First-principles data

Compound; Space group; Case; Theory; Remark; Result; experiment
Ge4SeS3; P-1; Se 3d core level, reference: 2H-NbSe2, in space group 194; r2SCAN; -; "EB measured from E_VBM 53.75 eV; XPS chemical shift 0.65 eV; core-level shift in the initial-state approximation 0.38 eV; BE shift due to core-hole screening 0.27 eV"; -
AsHSr2; #14; -; r2SCAN+rVV10; -; heat of formation -1.1 eV/atom; -
bromine trifluoride; #36; -; HSE06; -; "theoretical smallest direct band-gap energy Eg,dir 4.38 eV; theoretical band-gap energy (incl. SOC) 4.02 eV"; -
Ba2BrF2I; #99; -; r2SCAN + spin-orbit coupling; -; "magnitude of the valence-band spin splitting 0.00 meV; conduction band spin-splitting energy 0.00 meV"; -
amorphous AlSiO (atomic ratio Al:Si:O = 25:12.5:62.5); -; substitutional indium impurity at the aluminum site, averaged over sites; HSE06; "this method missed its lab check; a learned potential made the glass; HSE06 spreads holes too much in silica"; "vertical transition level (-1 → 0) relative to the valence band maximum 2.47 eV; vertical CTL (-1 → 0) depth from the CBM 3.27 eV; vertical transition level (-2 → -1) relative to the valence band maximum 2.36 eV; vertical CTL (-2 → -1) depth from the CBM 3.38 eV"; -
Au4CaPt2; #139; +2.4% [110] uniaxial strain; r2SCAN; -; "DOS within ~0.2 eV of EF 0.384 states/eV per atom; elastic strain energy 4.921 meV per atom; axial stress under uniaxial loading (tensile positive) 3.422 GPa"; -
film of Cd (0001) on SiC (110) (zinc blende type); -; -; r2SCAN+rVV10; this method failed its lab check; "reversible work per unit area to separate the interface into two free surfaces 1.57 J/m²; effective work of adhesion min(W_sep, 2γ_metal) 0.92 J/m²; wetting angle 0 deg"; -
Ba4CaO12Pu3; #12; -; r2SCAN+U; -; net spin moment with SOC 3.85 μB per formula unit; -
Ca2NaO4Sc; #65; -; an optimally tuned hybrid; -; theoretical energy gap 6.5 eV; -
BrCeSe; #14; -; r2SCAN+rVV10; -; "Se-site Vzz 1.41 ×10²¹ V/m²; asymmetry parameter η of the Se EFG tensor 0.66; Br-site Vzz -9.84 ×10²¹ V/m²; asymmetry parameter η of the Br EFG tensor 0.85; Br quadrupolar coupling magnitude 73.5 MHz; highest nuclear quadrupole resonance frequency of bromine 40.9 MHz"; -
MgCd2Zn4S7; Cm; neutral Cd vacancy (site 1 of 2), 28-atom cell; r2SCAN; -; "average outward displacement of the defect's nearest neighbors -0.105 Å; largest displacement of a host atom 0.151 Å"; -
TiVMoGa; F-43m; -; r2SCAN; metallic, and in good metals electrons carry most of the heat; "B/G 2.43; P-wave velocity VP 5.82 km/s; shear-wave speed cs 3.00 km/s; average elastic wave velocity vm 3.36 km/s; Debye temperature TD 407 K; lower limit of lattice thermal conductivity 1.1 W/m·K"; -
Cl2S2Y; #2; -; r2SCAN+rVV10; -; me* 9.40 m_e; -
CdInSbTe; R3m; -; HSE06; -; theoretical energy gap 0.8 eV; -
B2 PdZn; Pm-3m; -; r2SCAN; -; "Drude plasma energy ħΩ_p 7.39 eV; rms band velocity at the Fermi level 8.58 ×10⁵ m/s; ρλ 8.28 ×10⁻¹⁶ Ω m²"; -
WFeB; Pnma; -; r2SCAN; -; density of electronic states at εF 0.57 per eV per atom; -
MoTe2O7; P21/c; (011) surface, ending in half a plane of O over Te, from the bulk band edges; HSE06; -; valence band maximum below the vacuum level 8.5 eV; -
I-42d AgGaTe2(101) on Fm-3m KBr(100); -; -; r2SCAN+rVV10 with HSE06 band edges; -; "valence band step from KBr to AgGaTe2 2.00 eV; conduction band step from KBr to AgGaTe2 -2.46 eV"; -
Ga2AlAsTeS2; Cm; -; LDA; doubtful: it includes the strain energy of another functional's geometry; mixing energy relative to Ga2AlAsTe3 and Ga2AlAsS3 in the Cm structure 34.79 meV per atom; -
PdZn4; #71; -; PET-OMAD-S (machine-learned potential); -; bulk elastic modulus 116 GPa; -
Ba2MgPt4Zn3; #115; -; r2SCAN; -; "mean Bader atomic volume of barium 24.2 Å3; mean Bader atomic volume of magnesium 6.6 Å3; mean Bader atomic volume of platinum 27.7 Å3; mean Bader atomic volume of zinc 14.7 Å3"; -
U4Tc7Si6; Im-3m; -; r2SCAN; -; density of electronic states at εF 0.49 per eV per atom; -
CoSn3Te; P21; -; HSE06; -; magnitude of the largest Co magnetic moment within atomic spheres 0.54 Bohr magnetons; -
BaCaN3Ta; #63; hole transport; HSE06 + spin-orbit coupling; -; "thermoelectric power at 900 K and a carrier density of 1e+18 cm⁻³ 795 μV K⁻¹; thermoelectric power at 900 K and a carrier density of 1e+19 cm⁻³ 597 μV K⁻¹; thermoelectric power at 900 K and a carrier density of 1e+20 cm⁻³ 399 μV K⁻¹; thermoelectric power at 900 K and a carrier density of 1e+21 cm⁻³ 208 μV K⁻¹"; -
AlF5V; #71; -; r2SCAN+U; -; spontaneous magnetization 0.42 T; -
Ga2Ni2Ti; #164; -; r2SCAN; -; "ρ_calc 7.26 g/cm3; signed distance to the hull of all other phases (positive above) 74 meV per atom; E_coh 4.37 eV/atom; density of states at the Fermi energy 0.22 per eV per atom"; -
Mg4O16TeW3; #3; -; HSE06; -; "ρ_calc 6.53 g/cm3; signed distance to the hull of all other phases (positive above) 4 meV per atom"; -
U3O8; Cmcm; -; r2SCAN+U; -; "stiffness matrix element C44 29.0 GPa; stiffness matrix element C55 22.4 GPa; stiffness matrix element C66 38.4 GPa"; -
Ta3N5 (110) grown on WO3 (001); -; -; r2SCAN+rVV10 with HSE06 band edges; -; "valence band step from WO3 to Ta3N5 1.84 eV; conduction band step from WO3 to Ta3N5 2.41 eV"; -
F6In3Sc; #87; -; r2SCAN; -; "effective mass of conduction electrons within the a–b plane 0.47 m_e; c-axis electron effective mass 0.53 m_e"; -
indium monoselenide; #58; -; HSE06; -; theoretical energy gap 1.2 eV; InSe (phase not stated): band gap = 1.32 eV (0 K)
Cu5Zn4; #139; -; r2SCAN; -; bulk elastic modulus 133 GPa; -